Calculated properties

Formula  Symmetry  Case  Theory  Remark  Result
palladium copper silicide (Pd₁₄CuSi)  Amm2, orthorhombic  -  r2SCAN  -  volume per atom 14.6 Å3/atom
thallium terbium selenide (TlTbSe₂)  R3̄m, rhombohedral  -  HSE06  -  intrinsic a-axis conductivity per unit relaxation time (σa/τ) at T = 900 K 0.00022 ×10¹⁸ per Ω m s; intrinsic c-axis conductivity per unit relaxation time (σc/τ) at T = 900 K 0.00032 ×10¹⁸ per Ω m s
intermetallic Ag₃Au₈Al₂  P2/m, monoclinic  -  r2SCAN  -  volume per atom 18.4 Å3/atom
C₂₄H₂₀Cd₂Cl₂N₁₂O₂  P1̄, triclinic  -  r²SCAN+rVV10 shifted to the HSE06 gap  -  energy at which direct absorption first reaches 1 per micrometre 2.81 eV; computed blueshift of the absorption onset from the bandgap 0.00 eV; energy at which direct absorption first reaches 10 per micrometre 3.47 eV; direct absorption coefficient at 589 nm 0.00 per μm; η_max of an ideal 0.5 μm thick solar cell (direct transitions only) 6.8 %
amorphous HfO2  -  Cl on O's site, mean over sites  r2SCAN  the same calculation in HSE06 failed its lab check; a learned potential made the glass  donor level (+/0) above Ev 3.93 eV; acceptor level (0/-) above Ev 3.81 eV; transition level (+/-) above Ev 3.87 eV
pyrite-type IrO₂  -  Pd_Ir, substitution level 1/16  MS-PBEl  -  electronic density of states near the Fermi level (within about 0.4 eV) 0.600 states/eV per atom
LaCuZn4  P-6m2  -  r2SCAN  -  magnitude of the Cu quadrupole coupling constant 14.7 MHz; highest Cu NQR frequency 7.33 MHz
LiTaO2  P63/mmc  Ta vacancy, in the growth that favours it most  r²SCAN with HSE06 band edges  -  formation energy E_f of the defect with charge +1 for a Fermi level at the top of the valence band 2.22 eV; formation energy E_f of the defect with charge 0 for a Fermi level at the top of the valence band 2.53 eV; formation energy E_f of the defect with charge -1 for a Fermi level at the top of the valence band 3.17 eV; formation energy E_f of the defect with charge -2 for a Fermi level at the top of the valence band 4.28 eV; formation energy E_f of the defect with charge -3 for a Fermi level at the top of the valence band 6.34 eV
intermetallic TiAgCu₂  Fm3̄m, cubic  -  SCAN  doubtful: it includes the strain energy of another functional's geometry  formation energy from the elements -0.02 eV per atom
barium cobalt nickel germanide (BaCoNiGe₂)  I4̄m2, tetragonal  -  r2SCAN  -  DOS(EF) 0.40 per eV per atom
sodium lithium calcium fluoride (NaLiCa₂F₆)  R3, rhombohedral  -  r²SCAN+SOC  -  spin-orbit-induced spin splitting in the valence band 0.00 meV; conduction-band spin splitting 0.00 meV
Ag3Mn(PO4)2  P-1  -  r²SCAN+U shifted to the HSE06 gap  -  computed blueshift of the absorption onset from the bandgap 0.05 eV; energy at which direct absorption first reaches 10 per micrometre 2.91 eV; direct absorption coefficient at 589 nm 0.00 per μm; η_max of an ideal 0.5 μm thick solar cell (direct transitions only) 8.0 %
Rb₃Sr(BO₃)₂  P3̄m1, trigonal  -  r2SCAN  -  average Bader volume of Rb 26.4 Å3; average Bader volume of Sr 16.7 Å3; average Bader volume of B 1.7 Å3; average Bader volume of O 18.5 Å3
empressite (AgTe)  -  -  r²SCAN+rVV10 shifted to the HSE06 gap  -  refractive index extrapolated to infinite wavelength 4.27; high-frequency dielectric constant 18.2; index of refraction n for 589 nm light 4.14; birefringence Δn at long wavelengths 1.260; birefringence (λ = 589 nm) 0.336; energy at which direct absorption first reaches 1 per micrometre 0.95 eV
GaAlN2  P4/nmm  -0.8% biaxial strain in the (001) plane  r2SCAN  -  a-axis lattice constant 2.897 Å; lattice constant c 8.347 Å; crystallographic density Dx 5.911 g/cm3; average nearest-neighbor distance ⟨dNN⟩ 2.027 Å; minimum distance from N to its nearest neighbors 2.006 Å; longest center-to-vertex distance in the N coordination polyhedron 2.175 Å
GeO  Pmn2₁, orthorhombic  nanosheet, 4-layer slab  TASK  -  CBM depth below vacuum 3.06 eV